DFT results

| formula | space group | theory | result |
|---|---|---|---|
| CrMn4Ta | F-43m | r2SCAN meta-GGA | average Bader charge of Ta 0.70 e; average Bader charge of Cr 0.48 e; average Bader charge of Mn -0.30 e |
| Co2TaV | P4/mmm | r2SCAN meta-GGA | average Bader charge of Ta 0.86 e; average Bader charge of V 0.91 e; average Bader charge of Co -0.89 e |
| NiRh4IrGa2 | P4/mmm | r2SCAN meta-GGA | average Bader charge of Ni 0.21 e; average Bader charge of Rh -0.30 e; average Bader charge of Ir -0.36 e; average Bader charge of Ga 0.67 e |
| BaO6 | Pbca | r2SCAN meta-GGA | average Bader charge of Ba 1.68 e; average Bader charge of O -0.28 e |
| Ag7In2Mg2 | Imm2 | r2SCAN meta-GGA | average Bader charge of Mg 1.57 e; average Bader charge of Ag -0.46 e; average Bader charge of In 0.05 e |
| Br4F2Rb2Ru | C2/m | r²SCAN+rVV10 | average Bader charge of Rb 0.86 e; average Bader charge of Ru 1.52 e; average Bader charge of Br -0.49 e; average Bader charge of F -0.64 e |
| CaRuPtGe2 | I-4m2 | r2SCAN meta-GGA | average Bader charge of Ca 1.44 e; average Bader charge of Ru -0.40 e; average Bader charge of Pt -1.00 e; average Bader charge of Ge -0.01 e |
| BiCm3Sn4O14 | R-3m | r2SCAN meta-GGA | average Bader charge of Bi 1.99 e; average Bader charge of Cm 2.16 e; average Bader charge of Sn 2.57 e; average Bader charge of O -1.34 e |
| Cu3Sr5 | I4/mcm | r2SCAN meta-GGA | average Bader charge of Sr 1.10 e; average Bader charge of Cu -1.76 e |
| RbSSbSe | P-1 | r²SCAN+rVV10 | average Bader charge of Rb 0.81 e; average Bader charge of Sb 1.06 e; average Bader charge of Se -0.87 e; average Bader charge of S -1.00 e |
| C9H10N2O | P-1 | r²SCAN+rVV10 | average Bader charge of C 0.30 e; average Bader charge of H 0.11 e; average Bader charge of O -1.19 e; average Bader charge of N -1.33 e |
| CuS2V | R3m | r2SCAN meta-GGA | average Bader charge of Cu 0.55 e; average Bader charge of V 1.41 e; average Bader charge of S -0.98 e |
| Ir3La2RhSi4 | P-4m2 | r2SCAN meta-GGA | average Bader charge of La 1.57 e; average Bader charge of Rh -0.87 e; average Bader charge of Ir -1.51 e; average Bader charge of Si 0.56 e |
| Br14Co3K6 | P3 | r²SCAN+U+rVV10 | average Bader charge of K 0.85 e; average Bader charge of Co 1.09 e; average Bader charge of Br -0.60 e |
| HgRbTeTl | F-43m | r²SCAN+rVV10 | average Bader charge of Rb 0.75 e; average Bader charge of Hg -0.14 e; average Bader charge of Tl 0.38 e; average Bader charge of Te -0.99 e |
| Ag3Al2Zn | Pmmn | r2SCAN meta-GGA | average Bader charge of Ag -0.60 e; average Bader charge of Zn 0.03 e; average Bader charge of Al 0.88 e |